Simulation summary

We ran MACE-MPA-0 (machine-learned potential) on Bi2TeO6 in Cmce and found that its cell volume is 509.7 Å³ and its number of atoms in the cell is 36.
When RbAgIn2Te4 in C2/c is calculated with DFT (r2SCAN), the cell volume (128 atoms) is 4852 Å³.
When La6NO5 in C2/m is calculated with DFT (PBEsol), the cell volume (24 atoms) is 402.2 Å³ and the volume per atom is 16.76 Å³.
We ran r2SCAN+U on SrYCoMnO6 in P-1 and found that its cell volume (Z = 2) is 222.8 Å³.
We ran DFT (PBE) on NaCrO2 in C2/m and found that its cell volume (8 atoms) is 83.30 Å³ and its volume per atom is 10.41 Å³.
We ran PET-MAD-S 1.6 (machine-learned potential) on Hf5Tl2N3 in R-3m and found that its cell volume (hexagonal axes, Z = 3) is 478.4 Å³.
When Ir2AgRu4 in Imm2 is calculated with DFT (PBEsol), the cell volume is 195.6 Å³ and the number of formula units Z is 2.
We ran DFT (r2SCAN) on MgV2Ir3 in P4/mmm and found that its cell volume is 84.92 Å³, its number of formula units Z is 1 and its volume per atom is 14.15 Å³.